Q: What does r²SCAN give for SrAgVO4 (space group P21/m)?
A: The electron density-of-states effective mass is 1.4 m0, the conduction band effective density of states Nc at 300 K is 4e+19 cm⁻³, the energy offset of the second conduction band from the first is 0.25 eV, the hole effective mass is 3.5 m0, the hole DOS effective mass is 4.9 m0 and the NV (300 K) is 2.8e+20 cm⁻³.

Task: estimate the r²SCAN result for trigonal SrCaMgF₆ (space group P3̄1c).
Answer: electron density-of-states effective mass 0.57 m0, conduction band effective density of states Nc at 300 K 1.1e+19 cm⁻³, energy offset of the second conduction band from the first 1.43 eV, hole effective mass 18 m0, hole DOS effective mass 32 m0 and NV (300 K) 4.5e+21 cm⁻³

Task: estimate the r²SCAN result for tetragonal BaZnH₄ (space group I4₁/amd).
Answer: electron density-of-states effective mass 0.47 m0, conduction band effective density of states Nc at 300 K 8.1e+18 cm⁻³, energy offset of the second conduction band from the first 0.94 eV, hole effective mass 0.72 m0, hole DOS effective mass 1.8 m0 and NV (300 K) 6.1e+19 cm⁻³

Task: estimate the r²SCAN+rVV10 result for orthorhombic Rb₂CoPd₂S₄ (space group Fmmm).
Answer: electron density-of-states effective mass 2.2 m0, conduction band effective density of states Nc at 300 K 8.3e+19 cm⁻³, separation between the lowest conduction band and the next one of the same spin 0.08 eV, hole effective mass 24 m0, hole DOS effective mass 12 m0 and NV (300 K) 1e+21 cm⁻³

Q: What does r²SCAN+rVV10 give for monoclinic C₁₃H₉Cu₂N₃O₄ (space group Pc)?
A: The electron density-of-states effective mass is 2.8 m0, the conduction band effective density of states Nc at 300 K is 1.2e+20 cm⁻³, the energy offset of the second conduction band from the first is 0.00 eV, the hole DOS effective mass is 23 m0, the NV (300 K) is 2.8e+21 cm⁻³ and the energy separation between the two highest valence bands is 0.00 eV.

Q: What does r²SCAN+U give for orthorhombic LaCeTi₂O₆ (space group Pmn2₁)?
A: The electron density-of-states effective mass is 1.2 m0, the conduction band effective density of states Nc at 300 K is 3.4e+19 cm⁻³, the separation between the lowest conduction band and the next one of the same spin is 0.22 eV, the E_CBM(opposite spin) − E_CBM is 0.43 eV, the hole effective mass is 6.1 m0 and the hole DOS effective mass is 6.0 m0.

Q: What does r²SCAN+rVV10 give for Ba6N3H2Cl (space group P-3m1)?
A: The electron density-of-states effective mass is 1.7 m0, the conduction band effective density of states Nc at 300 K is 5.5e+19 cm⁻³, the energy offset of the second conduction band from the first is 0.05 eV, the hole effective mass is 2.4 m0, the hole DOS effective mass is 5.8 m0 and the NV (300 K) is 3.5e+20 cm⁻³.

Q: What does r²SCAN+U give for monoclinic NiAuF₆ (space group C2/c)?
A: The electron density-of-states effective mass is 4.8 m0, the conduction band effective density of states Nc at 300 K is 2.6e+20 cm⁻³, the separation between the lowest conduction band and the next one of the same spin is 0.19 eV, the E_CBM(opposite spin) − E_CBM is 0.02 eV, the hole effective mass is 8.0 m0 and the hole DOS effective mass is 8.7 m0.

Q: What does r²SCAN+rVV10 give for rhombohedral KPaSb₂ (space group R3̄m)?
A: The electron density-of-states effective mass is 17 m0, the conduction band effective density of states Nc at 300 K is 1.7e+21 cm⁻³, the energy offset of the second conduction band from the first is 0.03 eV, the hole effective mass is 1.6 m0, the hole DOS effective mass is 7.9 m0 and the NV (300 K) is 5.5e+20 cm⁻³.

Q: What does r²SCAN+rVV10 give for orthorhombic Tl₂CuNbS₄ (space group Fddd)?
A: The electron density-of-states effective mass is 1.3 m0, the conduction band effective density of states Nc at 300 K is 3.7e+19 cm⁻³, the energy offset of the second conduction band from the first is 0.12 eV, the hole effective mass is 1.1 m0, the hole DOS effective mass is 2.4 m0 and the NV (300 K) is 9.2e+19 cm⁻³.

Task: estimate the r²SCAN+rVV10 result for orthorhombic Cs₂ZnCrS₄ (space group Fddd).
Answer: electron density-of-states effective mass 7.6 m0, conduction band effective density of states Nc at 300 K 5.3e+20 cm⁻³, separation between the lowest conduction band and the next one of the same spin 0.00 eV, hole effective mass 18 m0, hole DOS effective mass 9.9 m0 and NV (300 K) 7.9e+20 cm⁻³

Task: estimate the r²SCAN+rVV10 result for monoclinic Sr₂Bi₂O₂Te₃ (space group C2/m).
Answer: electron density-of-states effective mass 1.3 m0, conduction band effective density of states Nc at 300 K 3.6e+19 cm⁻³, energy offset of the second conduction band from the first 0.82 eV, hole effective mass 0.34 m0, hole DOS effective mass 0.79 m0 and NV (300 K) 1.8e+19 cm⁻³

Task: estimate the r²SCAN+rVV10 result for monoclinic Ba₂SnAs₂ (space group P2₁/c).
Answer: electron density-of-states effective mass 1.7 m0, conduction band effective density of states Nc at 300 K 5.6e+19 cm⁻³, energy offset of the second conduction band from the first 0.05 eV, hole effective mass 1.2 m0, hole DOS effective mass 1.8 m0 and NV (300 K) 5.9e+19 cm⁻³

Task: estimate the r²SCAN+rVV10 result for orthorhombic RbMgCd₃Sb₃ (space group Pmm2).
Answer: electron density-of-states effective mass 0.41 m0, conduction band effective density of states Nc at 300 K 6.5e+18 cm⁻³, energy offset of the second conduction band from the first 0.82 eV, hole effective mass 0.76 m0, hole DOS effective mass 1.9 m0 and NV (300 K) 6.5e+19 cm⁻³

Task: estimate the r²SCAN+rVV10 result for tetragonal LiGaCl₄ (space group I4̄).
Answer: electron density-of-states effective mass 0.66 m0, conduction band effective density of states Nc at 300 K 1.3e+19 cm⁻³, energy offset of the second conduction band from the first 1.80 eV, hole effective mass 8.4 m0, hole DOS effective mass 23 m0 and NV (300 K) 2.8e+21 cm⁻³

Task: estimate the r²SCAN+rVV10 result for RbVSe2 (space group Fddd).
Answer: electron density-of-states effective mass 8.0 m0, conduction band effective density of states Nc at 300 K 5.7e+20 cm⁻³, separation between the lowest conduction band and the next one of the same spin 0.00 eV, hole effective mass 3.9 m0, hole DOS effective mass 5.9 m0 and NV (300 K) 3.6e+20 cm⁻³

Q: What does r²SCAN+rVV10 give for orthorhombic RbK₂AlP₂ (space group Ibam)?
A: The electron density-of-states effective mass is 0.26 m0, the conduction band effective density of states Nc at 300 K is 3.3e+18 cm⁻³, the energy offset of the second conduction band from the first is 1.02 eV, the hole effective mass is 1.0 m0, the hole DOS effective mass is 1.3 m0 and the NV (300 K) is 3.8e+19 cm⁻³.

Task: estimate the r²SCAN+U+rVV10 result for triclinic Li₂CaMnCl₈ (space group P1̄).
Answer: electron density-of-states effective mass 1.9 m0, conduction band effective density of states Nc at 300 K 6.8e+19 cm⁻³, separation between the lowest conduction band and the next one of the same spin 0.45 eV, E_CBM(opposite spin) − E_CBM 2.04 eV, hole effective mass 4.6 m0 and hole DOS effective mass 4.8 m0

Q: What does r²SCAN+U+rVV10 give for rhombohedral Mg₃CoBr₈ (space group R3̄m)?
A: The electron density-of-states effective mass is 17 m0, the conduction band effective density of states Nc at 300 K is 1.7e+21 cm⁻³, the separation between the lowest conduction band and the next one of the same spin is 0.40 eV, the hole effective mass is 1.9 m0, the hole DOS effective mass is 2.7 m0 and the NV (300 K) is 1.1e+20 cm⁻³.

Q: What does r²SCAN+rVV10 give for Hg2C2S3I4 (space group P21/c)?
A: The electron density-of-states effective mass is 2.5 m0, the conduction band effective density of states Nc at 300 K is 1e+20 cm⁻³, the energy offset of the second conduction band from the first is 0.00 eV, the hole effective mass is 7.8 m0, the hole DOS effective mass is 6.6 m0 and the NV (300 K) is 4.3e+20 cm⁻³.

Task: estimate the r²SCAN result for monoclinic CsCu₃TiS₄ (space group P2₁/m).
Answer: electron density-of-states effective mass 5.9 m0, conduction band effective density of states Nc at 300 K 3.6e+20 cm⁻³, energy offset of the second conduction band from the first 0.00 eV, hole effective mass 1.3 m0, hole DOS effective mass 2.8 m0 and NV (300 K) 1.2e+20 cm⁻³

Task: estimate the r²SCAN+rVV10 result for triclinic SbI₃Cl₈ (space group P1̄).
Answer: electron density-of-states effective mass 3.7 m0, conduction band effective density of states Nc at 300 K 1.8e+20 cm⁻³, energy offset of the second conduction band from the first 0.54 eV, hole effective mass 3.4 m0, hole DOS effective mass 5.3 m0 and NV (300 K) 3.1e+20 cm⁻³

Task: estimate the r²SCAN+U+rVV10 result for K2MoBr4Cl2 (space group C2/m).
Answer: electron density-of-states effective mass 3.9 m0, conduction band effective density of states Nc at 300 K 2e+20 cm⁻³, separation between the lowest conduction band and the next one of the same spin 1.28 eV, hole effective mass 2.8 m0, hole DOS effective mass 2.6 m0 and NV (300 K) 1e+20 cm⁻³

Task: estimate the r²SCAN+rVV10 result for triclinic Ba₂LaGaSe₅ (space group P1̄).
Answer: electron density-of-states effective mass 0.69 m0, conduction band effective density of states Nc at 300 K 1.4e+19 cm⁻³, energy offset of the second conduction band from the first 0.59 eV, hole effective mass 0.94 m0, hole DOS effective mass 1.3 m0 and NV (300 K) 3.9e+19 cm⁻³